Compound, Space group, System, Functional, Remark, Result
FeCoP4, P2/m, "Sb_P (next to 2 Co, 1 Fe and 1 P), 1 in 16", r²SCAN, -, electronic density of states near the Fermi level (within about 0.4 eV) 0.143 states/eV per atom; near-E_F spin polarization 30.04 %; total spin magnetic moment of the cell 2 Bohr magnetons; largest on-site spin moment 0.866 Bohr magnetons
Ti2Ni, Fd-3m, "Sc_Ti (6-fold site), 1 in 16", HSE06, -, electronic density of states near the Fermi level (within about 0.4 eV) 0.539 states/eV per atom
fcc Zr, -, -, GW (G0W0@PBE), -, electronic density of states near the Fermi level (within about 0.4 eV) 1.446 states/eV per atom
CoNiSi4, Pmmn, "C_i⁰, 24-atom cell", AM05, -, electronic density of states near the Fermi level (within about 0.4 eV) 0.232 states/eV per atom
Nb2Mn3Pt, R-3m, "Mn_Nb⁰, 24-atom cell", r²SCAN, -, electronic density of states near the Fermi level (within about 0.4 eV) 0.980 states/eV per atom; near-E_F spin polarization -1.84 %; total spin magnetic moment of the cell 26.78 Bohr magnetons; largest on-site spin moment 3.893 Bohr magnetons
HfNbO4, P-421m, -, HSE06, "doubtful: the run may have ended in a false, metastable or unconverged electronic or spin state", electronic density of states near the Fermi level (within about 0.4 eV) 0.367 states/eV per atom
CrRh3, Pm-3m, -, AM05, -, electronic density of states near the Fermi level (within about 0.4 eV) 0.977 states/eV per atom; near-E_F spin polarization 35.06 %; largest on-site spin moment 1.633 Bohr magnetons
Ni4ZnAl3, P4/mmm, "Ga_Al (site 1 of 2), 1 in 12", PBEsol, -, electronic density of states near the Fermi level (within about 0.4 eV) 0.476 states/eV per atom